Simulation summary

EuFCl (space group P4/nmm, tetragonal) | SevenNet-0 (machine-learned potential) | unit-cell volume (Z = 2) 120.5 Å³
AlBO3 (space group Pbca) | r²SCAN | cell volume 618.4 Å³ | number of atoms in the cell 80
Mn₃Pt (space group P6₃/mmc, hexagonal) | MACE-MPA-0 (machine-learned potential) | unit-cell volume (Z = 2) 108.4 Å³
Co₃O₄(OH)₂ (space group Pnma, orthorhombic) | r2SCAN+U | unit cell volume 339.2 Å³ | number of atoms in the cell 44
Au5Sb (space group C2/m) | r²SCAN | volume of the unit cell 225.0 Å³ | number of atoms in the cell 12
Al₂InAs₃ (space group Cmc2₁, orthorhombic) | GGA-PBEsol | conventional cell volume (24 atoms) 587.5 Å³
ScGaN₂ (space group P4/mmm, tetragonal) | PET-OMAD-S (machine-learned potential) | volume of the conventional unit cell 41.75 Å³ | number of atoms in the cell 4
TaSbO₅ (space group P2/m, monoclinic) | PBEsol+U | cell volume V 175.1 Å³ | number of formula units Z 2 | volume per atom 12.50 Å³
Hg₂BiBr (space group P3m1, trigonal) | MACE-MPA-0 (machine-learned potential) | cell volume 134.6 Å³ | number of atoms in the cell 4
NiRh₃Ga₂ (space group P3̄m1, trigonal) | r²SCAN | volume of the conventional unit cell (Z = 1) 78.90 Å³
Pt2SeS (space group Fmmm) | DFT-LDA | cell volume 616.8 Å³ | number of atoms in the cell 32
MgPt2 (space group Fd-3m) | r²SCAN | unit-cell volume 412.3 Å³ | number of atoms in the cell 24 | volume per atom 17.18 Å³
CSi₃ (space group P2/m, monoclinic) | GGA-PBEsol | volume of the conventional unit cell (Z = 2) 107.8 Å³
SrTiO₂Se (space group Pmm2, orthorhombic) | DFT-LDA (remark: doubtful) | unit cell volume (Z = 1) 83.38 Å³
cubic TiS2 (space group Fd-3m) | GGA-PBEsol | conventional cell volume 888.1 Å³ | number of atoms in the cell 48
Pb₂ZrSnO₆ (space group I4/m, tetragonal) | r²SCAN | unit cell volume (Z = 2) 276.9 Å³
SiGa (space group I4̄m2, tetragonal) | PET-OMAD-S (machine-learned potential) | conventional cell volume (4 atoms) 66.27 Å³ | volume per atom 16.57 Å³
MgTiRhTl (space group F4̄3m, cubic) | WC | unit cell volume 268.7 Å³ | number of formula units Z 4
NbVO5 (space group Cm) | r2SCAN+rVV10 | volume of the unit cell 181.6 Å³ | number of atoms in the cell 14 | volume per atom 12.97 Å³
CdGeN₂ (space group I4̄2d, tetragonal) | BEEF-vdW | unit cell volume 219.0 Å³ | number of atoms in the cell 16
NaYAsBr (space group P4/mmm, tetragonal) | CHGNet 0.3.0 (machine-learned potential) | unit cell volume 101.6 Å³ | number of formula units Z 1
PtNiSi₄ (space group R3̄m, rhombohedral) | GGA-PBEsol | unit cell volume (hexagonal axes, 36 atoms) 524.7 Å³
TiCrSn4 (space group P6222) | r²SCAN | unit-cell volume 393.7 Å³ | number of atoms in the cell 18
Cu₂ZnGeTe₂S₂ (space group Fmm2, orthorhombic) | HSE06+D3 | cell volume V 699.2 Å³ | number of formula units Z 4
LuZnPO (space group R3̄m, rhombohedral) | r²SCAN | cell volume (hexagonal axes, Z = 6) 379.7 Å³
AgFeF₄ (space group Pmna, orthorhombic) | r2SCAN+U | unit cell volume (Z = 2) 162.2 Å³ | volume per atom 13.52 Å³
Pb₂Cd₂S₃Te (space group Cm, monoclinic) | DFT-LDA (remark: doubtful: it relaxed to a cell whose proportions differ from the given one's by over 8%) | volume of the unit cell 381.9 Å³ | number of formula units Z 2 | volume per atom 23.87 Å³
B2 CuSc | r²SCAN | unit cell volume 33.93 Å³ | number of formula units Z 1 | volume per atom 16.97 Å³
LuGaAl₂O₆ (space group Cm, monoclinic) | rSCAN | unit cell volume (20 atoms) 223.8 Å³
Sc₃NbN₄ (space group Cmmm, orthorhombic) | GGA-PBEsol | volume of the unit cell (Z = 2) 173.2 Å³ | volume per atom 10.83 Å³
Cd₂SeTe (space group P3m1, trigonal) | HSE | unit-cell volume 128.4 Å³ | number of formula units Z 1
Ba₂LaNbO₆ (space group C2/m, monoclinic) | r2SCAN+D3(BJ)-ATM | conventional cell volume 321.5 Å³ | number of atoms in the cell 20 | volume per atom 16.08 Å³